{"formula": "BaCaSe6", "sg": "Amm2", "xc": "PET-OMat-S+D3(BJ) (machine-learned potential)", "V/N [Å3/atom]": 29.7}
{"formula": "Sr-Mg-Pt compound SrMg2Pt", "sg": "R3m", "xc": "DFT (PBEsol)", "product of resistivity and electron mean free path, averaged over directions [10⁻¹⁶ Ω m²]": 14.47, "ρλ figure of merit for basal-plane transport [10⁻¹⁶ Ω m²]": 12.80, "ρλ along the c-axis [10⁻¹⁶ Ω m²]": 19.59, "Voigt-Reuss-Hill Poisson ratio ν_VRH": 0.328, "polycrystalline longitudinal sound velocity [km/s]": 3.411, "speed of sound (shear waves, polycrystal) [km/s]": 1.727}
{"formula": "TiP2O7 (titanium pyrophosphate)", "sg": "P21", "xc": "r2SCAN meta-GGA", "electron occupation of the 3d subshell per titanium atom": 1.9, "mean energy of the filled titanium 3d states measured from the valence band edge [eV]": -3.80, "electron occupation of the 3p subshell per phosphorus atom": 1.0, "mean energy of the filled phosphorus 3p states measured from the valence band edge [eV]": -5.26, "electron occupation of the 2p subshell per oxygen atom": 5.0, "mean energy of the filled oxygen 2p states measured from the valence band edge [eV]": -2.85}
{"formula": "yttrium scandium chromium boride YScCr2B8", "sg": "Pmc21", "xc": "r2SCAN meta-GGA", "electronic density of states at the Fermi level N(EF) [per eV per atom]": 0.040}
{"formula": "cubic rubidium iodide (100) grown on tetragonal Ba4As2O (001)", "xc": "r2SCAN+rVV10", "ideal work of separation (W_sep) [J/m^2]": 0.474, "shortest interfacial contact distance [Å]": 3.50, "dipole potential step across the interface [eV]": 0.365}
{"formula": "sodium lithium aluminum phosphide Na2LiAlP2", "sg": "Cmce", "xc": "r2SCAN shifted to the HSE06 gap", "refractive index n along [100] at λ = 589 nm": 2.81, "refractive index at 589 nm for light polarized along b": 2.71, "RI at 589 nm (along c)": 2.76}
{"formula": "Sc-Ni-Cu compound Sc4Ni2Cu3", "sg": "P-3m1", "xc": "r2SCAN meta-GGA", "shear modulus [GPa]": 29.3, "Young's modulus of elasticity [GPa]": 80.0, "Poisson's ratio σ": 0.37, "crystallographic density Dx [g/cm3]": 5.70, "K [GPa]": 97.9, "universal elastic anisotropy (AU)": 0.74}
{"formula": "MoTeS/MoxW1−xSe2 (x = 0.25) bilayer", "xc": "r2SCAN+rVV10 with HSE06 band edges", "conduction band offset Ec(MoTeS) − Ec(Mo0.25W0.75Se2) [eV]": -1.106}